rhombohedral Nb₂Ta₅ (R3̄m) | PBEsol+DMFT | electronic specific heat coefficient C_el/T 23.023 mJ/(mol K²)
Sr4Hf3TiO11 (Pm) | PBEsol+DMFT | electronic specific heat coefficient C_el/T 6.52 mJ/(mol K²)
LuRu2GeSi (I4mm) | PBEsol+DMFT | electronic specific heat coefficient C_el/T 5.770 mJ/(mol K²)
cubic Nb₄SbSe₈ (F4̄3m) | PBEsol+DMFT | electronic specific heat coefficient C_el/T 43.16 mJ/(mol K²)
Sc2RuZn2 (I4/mmm) | PBEsol+DMFT | electronic specific heat coefficient C_el/T 3.630 mJ/(mol K²)
TiTaCo2Al4 (P4mm) | PBEsol+DMFT | electronic specific heat coefficient C_el/T 14.840 mJ/(mol K²)
tetragonal Ir₂PtRhAl₂ (P4mm) | PBEsol+DMFT | electronic specific heat coefficient C_el/T 13.464 mJ/(mol K²)
orthorhombic ScZrCo₂ (Cmmm) | PBEsol+DMFT | electronic specific heat coefficient C_el/T 16.308 mJ/(mol K²)
trigonal NbPt₂SSe₅ (P3m1), under 3 GPa | PBEsol+DMFT | electronic specific heat coefficient C_el/T 8.802 mJ/(mol K²)
tetragonal TiNi₄P₂ (P4₂/mnm), (001) slab, 3.5 Å thin film | PBEsol+DMFT | electronic specific heat coefficient C_el/T 29.484 mJ/(mol K²)
cubic HfZr₃Co₄Pd₄In₄ (P4̄3m), constrained to the HfZr₃Co₄Ni₄In₄ lattice | PBEsol+DMFT | electronic specific heat coefficient C_el/T 68.18 mJ/(mol K²)
MnAl (Pm-3m) | PBEsol+DMFT | electronic specific heat coefficient C_el/T 43.44 mJ/(mol K²)